Simulation summary

Zn16Sn8Si8BiP31 (space group P1) by r2SCAN -> conventional cell volume (64 atoms) 1344 Å³
Li2Mo2O5(SeO3)2 (space group Pmn21) by r2SCAN -> unit cell volume (Z = 12) 2668 Å³, volume per atom 13.08 Å³
RbCr(CO3)(OH)2 (space group Cmcm) by r2SCAN+U -> unit cell volume 466.4 Å³, number of atoms in the cell 40
LuNi2Ge2 (space group Fmmm) by SevenNet-0 (machine-learned potential) -> cell volume V 315.2 Å³, number of formula units Z 4, volume per atom 15.76 Å³
Cr3Si-type triniobium aluminide by r2SCAN -> cell volume 139.4 Å³, number of atoms in the cell 8
Mg6As3P (space group Ia-3) by r2SCAN+rVV10 -> volume of the unit cell 1836 Å³, number of formula units Z 8
chalcopyrite CuInSe2 (space group I-42d) by r2SCAN -> unit cell volume 393.1 Å³, number of formula units Z 4
BiAuOSe (space group Cmme) by HSE06 -> unit cell volume 312.7 Å³, number of atoms in the cell 16